First-principles data

compound  symmetry  case  theory  result
I2Pb  P63/mmc  hydrogen in an interstitial position (H_i)  r2SCAN+rVV10, against HSE06's band edges  donor level below the CBM 1.68 eV; interstitial hydrogen acceptor energy E_A − E_V 1.18 eV; min(E_T − E_V, E_C − E_T) for the deepest defect level 1.18 eV
Nb2O13Pb3Ta2  Pmma  thallium-on-lead substitution (Tl_Pb)  r2SCAN, against HSE06's band edges  donor level below the CBM 2.49 eV; acceptor charge transition level referenced to the VBM 1.12 eV; min(E_T − E_V, E_C − E_T) for the deepest defect level 1.12 eV